Simulation summary

NaP2 (space group #12) by DFT (r2SCAN) → unit cell volume (Z = 4) 255.6 Å³
tetragonal BaC2 by r2SCAN0 → unit cell volume (Z = 2) 138.1 Å³
CaCN2 (space group #62) by DFT (r2SCAN) → unit cell volume 224.6 Å³, number of formula units Z 4
V6O13 (space group #12) by r2SCANh → unit cell volume (Z = 2) 430.2 Å³
UO2(OH) (space group #33) by r2SCAN+rVV10 → unit cell volume 265.4 Å³, number of atoms in the cell 20
W2Re2S4TeSe3 (space group Pm) by PBE+D3(BJ) → unit cell volume 227.5 Å³, number of formula units Z 1, volume per atom 18.96 Å³
NiCo2Si6 (space group #71) by PET-MAD-S 1.6 (machine-learned potential) → unit cell volume (Z = 2) 226.2 Å³, volume per atom 12.57 Å³
CdMg3O4 (space group #115) by DFT-PBEsol → unit cell volume 103.1 Å³, number of atoms in the cell 8
LiCu4FeO8 (space group #216) by r2SCAN+U → unit cell volume 556.1 Å³, number of formula units Z 4
MgCd2Hg2Se5 (space group #44) by DFT (r2SCAN) → unit cell volume (20 atoms) 572.7 Å³
C7H4Br2Se (space group #11) by r2SCAN+D3(BJ)-ATM → unit cell volume (Z = 2) 404.2 Å³
Hg3SnSe2Te2 (space group Pmmm) by PET-MAD-S 1.6 (machine-learned potential) → unit cell volume (Z = 1) 215.6 Å³
CaHg2 (space group #74) by PET-OMat-S (machine-learned potential) → unit cell volume (12 atoms) 318.4 Å³
RbLuNiS3 (space group #11) by r2SCAN+rVV10 → unit cell volume (Z = 2) 296.8 Å³
rock-salt RbH (space group #225) by rev-vdW-DF2 → unit cell volume (8 atoms) 213.4 Å³
SbGa4PAs4 (space group Cm) by PBEsol+D3 → unit cell volume 476.2 Å³, number of atoms in the cell 20, volume per atom 23.81 Å³